Simulation summary

Cs2PtC2O6 in C2/m, no. 12; r2SCAN; b-axis electron effective mass: 0.33 m₀; effective electron mass in the c direction: 15 m₀
Er3PrLi4Te8 in R-3m, no. 166; r2SCAN+rVV10; m_e* in the ab plane: 0.39 m₀; effective electron mass in the c direction: 0.54 m₀
sodium pyrosulfate in P-1, no. 2; r2SCAN; effective mass of electrons at an angle of 22° to [01−1]: 0.50 m₀; m_e* (11° from [100]): 0.61 m₀; effective mass of electrons at an angle of 18° to [1−1−1]: 0.65 m₀
PaLi2Br6 in P-31m, no. 162; r2SCAN+rVV10; m_e* in the ab plane: 13 m₀; effective electron mass in the c direction: 37 m₀
Ga2HgI2 in R-3m, no. 166; r2SCAN+rVV10; m_e* in the ab plane: 0.57 m₀; effective electron mass in the c direction: 0.27 m₀
LaSeO4F in C2/m, no. 12; r2SCAN; b-axis electron effective mass: 0.92 m₀; electron effective mass along [10−1]: 3.7 m₀; effective mass of electrons at an angle of 19° to [101]: 4.6 m₀
iron orthotitanate in P2_1, no. 4; r2SCAN+U; effective mass of electrons along the crystallographic a axis: 1.9 m₀
bismuth phosphate in P2_1/m, no. 11; r2SCAN; electron effective mass along a direction 7° from the reciprocal axis c*: 0.44 m₀; m_e* (7° from [100]): 0.64 m₀; b-axis electron effective mass: 1.5 m₀
Au6Rb4S5 in P-62c, no. 190; r2SCAN+rVV10; m_e* in the ab plane: 0.46 m₀; effective electron mass in the c direction: 0.21 m₀
Ruddlesden–Popper Nb2SrLi2O7 in Cmcm, no. 63; r2SCAN; effective electron mass in the c direction: 0.33 m₀; b-axis electron effective mass: 0.35 m₀
AgLi2PO4 in I-42m, no. 121; r2SCAN; m_e* in the ab plane: 0.46 m₀; effective electron mass in the c direction: 0.55 m₀
CH3O4PZn in R-3, no. 148; r2SCAN+rVV10; m_e* in the ab plane: 1.0 m₀; effective electron mass in the c direction: 1.2 m₀
ZnCa2As2 in Ibam, no. 72; r2SCAN; b-axis electron effective mass: 0.31 m₀; effective electron mass in the c direction: 0.66 m₀; effective mass of electrons along the crystallographic a axis: 0.79 m₀
RbMgBr3 in P63/mmc; r2SCAN+rVV10; m_e* in the ab plane: 0.32 m₀; effective electron mass in the c direction: 0.31 m₀
C2H6TeSBr4 in P-1, no. 2; r2SCAN+rVV10; effective mass of electrons at an angle of 25° to [1−10]: 0.31 m₀; effective electron mass at 14° to the c direction: 1.0 m₀; effective mass of electrons at an angle of 14° to [110]: 4.0 m₀
BiGaWO6 in P-31c; r2SCAN; m_e* in the ab plane: 0.68 m₀; effective electron mass in the c direction: 0.70 m₀